WS3 in Im-3 was studied in r2SCAN, where its wavenumber of the lowest-lying optical phonon at the Brillouin zone centre (negative if imaginary) equals 92.88 cm⁻¹. InGa2AsSb2 in P3m1 (-1.5% biaxial strain in the (10-10) plane) was studied in r2SCAN, where its wavenumber of the lowest-lying optical phonon at the Brillouin zone centre (negative if imaginary) equals 34.56 cm⁻¹. Within SevenNet-0 (machine-learned potential), Rh5Pt in Cmmm, orthorhombic is found to have a wavenumber of the lowest-lying optical phonon at the Brillouin zone centre (negative if imaginary) of 83.49 cm⁻¹. ordered Hg0.2Cd0.8S in I-4, tetragonal was studied in PET-OMat-S+D3(BJ) (machine-learned potential), where its wavenumber of the lowest-lying optical phonon at the Brillouin zone centre (negative if imaginary) equals 40.60 cm⁻¹. ScTe in P63/mmc (+1.6% biaxial strain in the (0001) plane) was studied in PBEsol, where its wavenumber of the lowest-lying optical phonon at the Brillouin zone centre (negative if imaginary) equals 76.46 cm⁻¹. Within MACE-MPA-0 (machine-learned potential), Cu2CdGeSe3Te in Cm is found to have a wavenumber of the lowest-lying optical phonon at the Brillouin zone centre (negative if imaginary) of 45.78 cm⁻¹. HfV3 in Fm-3m, cubic was studied in HSE06, where its wavenumber of the lowest-lying optical phonon at the Brillouin zone centre (negative if imaginary) equals 36.55 cm⁻¹. Within PBEsol, Ca2NiPtGa in Imm2, orthorhombic (4.5 GPa) is found to have a wavenumber of the lowest-lying optical phonon at the Brillouin zone centre (negative if imaginary) of 103.0 cm⁻¹. Within r²SCAN+D3(BJ), Y2SH4 in R-3m is found to have a wavenumber of the lowest-lying optical phonon at the Brillouin zone centre (negative if imaginary) of 116.5 cm⁻¹, an ε_∞ (isotropic average) of 7.036 and a long-wavelength refractive index n_∞ averaged over polarisation directions of 2.652. Within r2SCAN, Mg2Zn2SSe3 in P3m1, trigonal is found to have a wavenumber of the lowest-lying optical phonon at the Brillouin zone centre (negative if imaginary) of 43.08 cm⁻¹. TaPO5 in P4/nmm (at 20 GPa) was studied in r2SCAN, where its wavenumber of the lowest-lying optical phonon at the Brillouin zone centre (negative if imaginary) equals -167.7 cm⁻¹, its ε_∞ (isotropic average) equals 3.850, its long-wavelength refractive index n_∞ averaged over polarisation directions equals 1.962 and its extraordinary minus ordinary refractive index equals 0.100. Within PBEsol, NiCu4 in I4/m, tetragonal is found to have a wavenumber of the lowest-lying optical phonon at the Brillouin zone centre (negative if imaginary) of 171.2 cm⁻¹.